orthorhombic Ni2Ba2O5 (space group Amm2, No. 38)
functional: r2SCAN+U
volume of the unit cell: 265.0 Å³
number of atoms in the cell: 18

hexagonal SiO2 (space group P6222, No. 180)
functional: SevenNet-0 (machine-learned potential)
volume of the unit cell: 126.2 Å³
number of atoms in the cell: 9
volume per atom: 14.02 Å³

orthorhombic Si2CN4 (space group Aea2, No. 41)
functional: r²SCAN
volume of the unit cell: 369.6 Å³
number of atoms in the cell: 28

orthorhombic Ni4ZrTi2Si4 (space group Immm, No. 71)
functional: PBEsol
volume of the unit cell: 286.5 Å³
number of atoms in the cell: 22
volume per atom: 13.02 Å³

monoclinic ordered Mg0.375Cd0.5Hg0.125Te (space group Pm, No. 6)
functional: MACE-MPA-0 (machine-learned potential)
volume of the unit cell (16 atoms): 578.0 Å³

rhombohedral AlGaAu6F12 (space group R-3m, No. 166)
functional: SevenNet-l3i5 (machine-learned potential)
remark: doubtful: it relaxed to a cell whose proportions differ from the given one's by over 8%
volume of the unit cell (hexagonal axes): 948.1 Å³
number of formula units Z: 3

rhombohedral Sn3NiHf2 (space group R-3m, No. 166)
functional: rMS-RPBEl
volume of the unit cell (hexagonal axes, Z = 3): 356.2 Å³

cubic LiZr (space group Pm-3m, No. 221)
functional: MACE-MPA-0 (machine-learned potential)
volume of the unit cell (Z = 1): 37.62 Å³